Calculated properties

ZnInGaTe₂Se₂ (space group P1, triclinic), electrons by HSE06+SOC → highest power factor over relaxation time (300 K) 3.9 ×10¹⁰ W/(m K² s), highest power factor over relaxation time (600 K) 15 ×10¹⁰ W/(m K² s), highest power factor over relaxation time (900 K) 31 ×10¹⁰ W/(m K² s)
Ag₂Al₂Te₃Se (space group C2, monoclinic), holes by HSE06+SOC → Seebeck coefficient at 600 K (doping 1e+18 per cm³) 565 μV/K, Seebeck coefficient at 600 K (doping 1e+19 per cm³) 372 μV/K, Seebeck coefficient at 600 K (doping 1e+20 per cm³) 208 μV/K, Seebeck coefficient at 600 K (doping 1e+21 per cm³) 94 μV/K
Tm3B5O12 (space group Pmna) by r²SCAN with HSE06 band edges → p type limit above valence band 1.16 eV, n type limit below conduction band 2.05 eV
La₂Rh₆GeB (space group Pmmn, orthorhombic) by DFT (r2SCAN) → nearest neighbours (Rh–B) 2.05 Å, nearest neighbours (Rh–Ge) 2.35 Å, nearest neighbours (La–Rh) 2.86 Å
Ba8Ti3Nb4O24 (space group P3m1) by r²SCAN+SOC → valence spin splitting 0.00 meV, conduction spin splitting 0.00 meV
Th2Ni2Te (space group C2/m) by DFT (r2SCAN) → states at the Fermi level per eV per atom of its element (Th 6d) 0.44, states at the Fermi level per eV per atom of its element (Th 5f) 0.10, states at the Fermi level per eV per atom of its element (Ni 3d) 0.16, states at the Fermi level per eV per atom of its element (Te 5s) 0.004, states at the Fermi level per eV per atom of its element (Te 5p) 0.051
DyV6Sn6 (space group P6/mmm) by DFT (r2SCAN) → shear modulus 88.4 GPa, Young's modulus 216 GPa, Poisson ratio 0.22, density 8.20 g/cm³, hydrostatic bulk modulus 129 GPa, universal anisotropy index 0.05
Sr2SnN (space group Cmcm) by r²SCAN+rVV10 → absorption of a small sphere in water (400 to 700 nm) 24 μm²/μm³, absorption of a small sphere in water (700 to 1350 nm) 6.2 μm²/μm³
C₅N₄ (space group R3c, rhombohedral), (112̄0) in-plane biaxial strain of +1% by HSE06+D3 → computed band gap 7.69 eV
WNi4 (space group I4/m), at 300 K by DFT (r2SCAN) → median free path (heat carriers) 17 nm, median speed (heat carriers) 2.7 km/s, median lifetime (heat carriers) 6.9 ps
K₃HBr₂ (space group P3̄m1, trigonal) by r²SCAN+rVV10 → mean Bader charge (K) 0.82 e, mean Bader charge (H) -0.79 e, mean Bader charge (Br) -0.84 e
Mg₂SnSiP₄ (space group I4̄, tetragonal), Mg-site vacancy, 2c site (0, 0.5, 0.25), most favorable growth conditions for this defect by r²SCAN with HSE06 band edges (remark: further charges may be stable) → formation energy with Fermi level in mid gap 2.52 eV
amorphous Co70B30 by DFT (r2SCAN) (remark: a learned potential made the glass; this method failed its lab check) → vibrational thermal conductivity at 300 K 0.93 W/(m K)
HfTi₂Ni₂Pd₂As₄ (space group Pm, monoclinic) by DFT (r2SCAN) → formation energy -0.75 eV per atom
Sc3ZrZn2 (space group P4/mmm) by DFT (r2SCAN) → permittivity at 633 nm (ε1) 0.91, permittivity at 633 nm (ε2) 17
Al₂SiS (space group I4̄2d, tetragonal) by WC → hole mass (harmonic mean over directions) 0.586 m_e
Ta₃Co₅ (space group Cmcm, orthorhombic) by DFT (r2SCAN) → electrons per atom (filled shells, Ta 5d) 4.1, band centre from the Fermi level (filled shells, Ta 5d) -3.08 eV, electrons per atom (filled shells, Co 3d) 7.8, band centre from the Fermi level (filled shells, Co 3d) -2.53 eV
BaPdCu₅P₂ (space group P4/mmm, tetragonal), neutral P on the Pd site, 36 atoms per supercell by DFT (r2SCAN) → density of states within about 0.4 eV of the Fermi level 0.366 states/eV per atom
Sn(NH₂)₂F₂ (space group C2/m, monoclinic) by r²SCAN and r²SCAN+rVV10 → highest polar longitudinal frequency 3514 cm-1
Mn₆GePo₄ (space group P4/nmm, tetragonal) by r²SCANh → band gap by r2SCANh 0.93 eV, excess of the least direct gap over the band gap by r2SCANh 0.00 eV
BaSr₃Ca₂Mo₂O₁₂ (space group R3m, rhombohedral) by DFT (r2SCAN) → gap slope with pressure 10.0 meV/GPa, computed gap slope with log volume -1.14 eV, hydrostatic bulk modulus 114 GPa
rutile magnesium fluoride (space group P4₂/mnm, tetragonal), Sc-on-Mg substitution by r²SCAN with HSE06 band edges → unpaired electrons (charge +1) 0.00, unpaired electrons (charge 0) 1
CdHg₃MgSe₅ (space group Imm2, orthorhombic) by DFT (r2SCAN) (remark: doubtful: the gap is so narrow that the bands may be inverted) → hole mass (harmonic mean over directions) 0.103 m_e
Ba₄Bi₃F₁₇ (space group P1, triclinic) by DFT (r2SCAN) → elastic constant (C44) 31.0 GPa, elastic constant (C55) 39.6 GPa, elastic constant (C66) 33.0 GPa, elastic constant (C14) 1.6 GPa, elastic constant (C15) -2.9 GPa, elastic constant (C16) 10.0 GPa
Na₂BiIO₆ (space group P2₁/c, monoclinic) by DFT (r2SCAN) → electron mass (along b) 0.53 m_e, electron mass (at 12° from [10−1]) 0.55 m_e, electron mass (at 23° from the normal to the ab plane) 0.82 m_e
Ag₂HfTeO₆ (space group R3, rhombohedral) by r²SCAN+SOC (remark: The undoped crystal's own electrons and holes change the coefficient by 10 μV/K or more up to 10¹⁹ per cm³ at 900 K, and the second set's often at heavier doping and lower temperature too. Those values, of which some even have their sign reversed, hang on the gap, and on giving electrons and holes the same relaxation time. r2SCAN usually makes a gap too narrow. HSE06 gives these bands a gap of 2.31 eV) → undoped conductivity over relaxation time (a, 900 K) 0.019 ×10¹⁸ per Ω m s, undoped conductivity over relaxation time (c, 900 K) 0.016 ×10¹⁸ per Ω m s
LuGaO3 (space group P63cm) by hybrid DFT (HSE06) → computed least direct gap 4.60 eV, computed band gap with spin-orbit coupling 4.58 eV, density 8.19 g/cm³, energy above competing phases 14 meV/atom; vs experiment: LuGaO3 (phase not stated): density = 8.8 g/cm³
hafnon (hafnium orthosilicate), Si on the Hf site paired with Si on the Hf site by hybrid DFT (HSE06) → metastable transition level above valence band (0/-1) 4.12 eV, metastable transition level below conduction band (0/-1) 3.12 eV, metastable transition level above valence band (-1/-2) 3.97 eV, metastable transition level below conduction band (-1/-2) 3.28 eV
Ca2Co4B4ON (space group Cmmm) by hybrid DFT (HSE06) → volume 10.1 Å³ per atom
ReNi₅ (space group P6̄2m, hexagonal) by DFT (r2SCAN) (remark: without LO-TO splitting) → highest zone-center phonon 290 cm⁻¹
Rh₂CrSn (space group I4/mmm, tetragonal) by DFT (r2SCAN) → mean Bader charge (Rh) -0.75 e, mean Bader charge (Cr) 0.92 e, mean Bader charge (Sn) 0.57 e
BSF (space group P3c1, trigonal) by optB86b-vdW → barrier to sliding 0.17 meV/Å², barrier to sliding, at the harder gap if there are two 0.17 meV/Å²